Computed values

crystal & space group & method & remark & total spin moment [μB per formula unit] \\
\hline
heazlewoodite-type nickel subselenide & - & r²SCAN & - & 0.00 \\
LiSrBiSe$_{3}$ & #44 & r²SCAN+rVV10 & - & 0.00 \\
BaSrO2 & P4/nmm & r²SCAN & - & 0.00 \\
HgPo (mercury polonide) & #58 & r²SCAN+rVV10 & - & 0.00 \\
cubic barium ruthenium trioxide & - & PBE & - & 2.14 \\
Na$_{2}$Ti$_{3}$F$_{8}$ & #12 & r²SCAN+U & the magnetic order is undecided & 2.00 \\
Ba$_{3}$Cr$_{2}$S$_{6}$ & #167 & HSE06 & - & 0.00 \\
NaMn$_{2}$AcF$_{8}$ & #82 & r²SCAN+U & - & 0.00 \\
TiCl$_{2}$ (titanium(II) chloride) & #194 & HSE06+D3 & - & 0.00 \\
Ba$_{2}$FeO$_{2}$F$_{2}$ & #139 & HSE06 & another spin order may be lower & 4.00 \\
CrS (chromous sulfide) & #194 & r²SCAN & - & 0.00 \\
FeCoPd$_{2}$ & #216 & PBEsol & another spin order may be lower & 5.43 \\